Compound  Symmetry  Method  Remark  Formation energy per atom [eV/atom]  measured
Ca2AlSi3  #44  PBEsol+SOC  doubtful: it includes the strain energy of another functional's geometry  -0.42  -
La6SnAs2Te3  #12  r2SCAN+rVV10  -  -1.74  -
MnAl2Ge  #63  r2SCAN  -  -0.09  -
SrCoCmO4  I4mm  r2SCAN+U  -  -2.64  -
InAlNSb  #11  PBEsol  -  -0.28  -
Ta4NbW3  Pmmm  r2SCAN  -  -0.07  -
V5MnFe4  P4/mmm  rVV10  -  -0.18  -
K3Ca2VF9  P-3m1  r2SCAN+U  -  -3.49  -
AgAu3Zn8  #69  r2SCAN  -  -0.12  -
CaLa2Zn3  #123  r2SCAN  -  -0.30  -
Ca2LaRuO6  Pc  r2SCAN  -  -2.72  -
chromium sesquiselenide (Cr2Se3)  #167  r2SCAN  -  -0.82  Cr2Se3 (γ): formation enthalpy = -246.7 kJ/mol (298 K)